Calculated properties

AlInSe2 in Pmmn, 2 + 2 superlattice; r²SCAN (remark: doubtful); electron effective mass m* 0.14 m₀
ZrTaAs in I4/mmm; r²SCAN; E_f -0.86 eV per atom
BaGeIrO₆ in P312, calculated at 300 K; r²SCAN; lattice thermal conductivity κL 5.6 W/m-K; lattice thermal conductivity κ_pure of isotopically pure material 5.6 W/m-K; κL at 100 nm grain size 4.0 W/m-K; lattice thermal diffusivity 2.6 mm²/s; CV per unit volume 2.14 MJ/(m³ K); heat-capacity-weighted anharmonic phonon linewidth as a percentage of frequency 1.5
CoNi₂Pt in I4/mmm; r²SCAN; density of states at the Fermi energy including spin-orbit interaction 1.00 per eV per atom; atomization energy per atom with SOC 4.79 eV per atom
SrZrₓHf₁₋ₓO₃ (x = 0.375) in Pnma, randomly substituted solid solution; HSE06; calculated Eg 5.70 eV
BiSb3Te6 in Cm, at 300 K; r2SCAN+rVV10; percentage ratio of third-order to harmonic forces under classical thermal sampling 21; percent 4-phonon contribution to τ⁻¹ of heat-carrying phonons 7; off-diagonal contribution to lattice thermal conductivity in percent 14
C₁₂H₁₀Cl₂N₄Zn in C2/c; r2SCAN+rVV10; second-order elastic constant C46 1.0 GPa
La₃Zn₃Ge₂SbO₁₄ in P321, (01-11)-oriented surface, La termination above 2 O, from the bulk band edges; HSE06; E_vac − E_CBM 1.22 eV
Co5IrPt6 in Immm; r²SCAN; magnetic moment per atom 1.12 μB/atom
LaAu4InAl2 in R-3m; r²SCAN; abs. cross section per particle volume (small sphere in water, 400–700 nm) 13 μm²/μm³; abs. cross section per particle volume (small sphere in water, 700–1350 nm) 4.3 μm²/μm³
Mg2ZnAs2 in P3m1, (0001) surface; r2SCAN+rVV10; surface energy per unit area 0.79 J/m²
TaFe4Pt in F-43m; r²SCAN; density of states at the Fermi energy including spin-orbit interaction 0.34 per eV per atom; atomization energy per atom with SOC 5.38 eV per atom
LaSr on amorphous Al2O3; r2SCAN with HSE06 band edges (remark: a learned potential made the glass; doubtful); p-type Schottky barrier height 5.09 eV
Ag₃Ga₄ in C2/m; r²SCAN; abs. cross section per particle volume (small sphere in water, 400–700 nm) 8.2 μm²/μm³; abs. cross section per particle volume (small sphere in water, 700–1350 nm) 2.5 μm²/μm³
cesium tungstate (Cs₂WO₄) in Pnma; HSE06; calculated Eg 6.17 eV
Hf₄Cr₂ZnCd in Pmmm, (2+2) SL; MACE-MPA-0 (machine-learned potential); volume per atom 18.3 Å³ per atom